Computed values

ThGeO4 in I41/a / r2SCAN meta-GGA / unit cell volume (Z = 4) 306.5 Å³ / volume per atom 12.77 Å³
CaAlO(BO3) in P63 / r2SCAN meta-GGA / cell volume V 663.2 Å³ / number of atoms in the cell 42
Na5S2Br in P3m1 / r2SCAN+rVV10 / cell volume V 207.5 Å³ / number of atoms in the cell 8
tantalum nitride in Pm / r2SCAN meta-GGA / cell volume (30 atoms) 330.9 Å³
alpha-diniobium carbide in Pnma / DFT (PBEsol) / cell volume V 165.3 Å³ / number of atoms in the cell 12
ZrTa2Si2 in P4/mbm / HSE06 hybrid DFT / unit cell volume (Z = 2) 164.1 Å³
PdPt5 in C2/m / r2SCAN meta-GGA / volume of the unit cell 182.4 Å³ / number of atoms in the cell 12
NaMgLaAg in F-43m / DFT (PBEsol) / unit cell volume 413.3 Å³ / number of formula units Z 4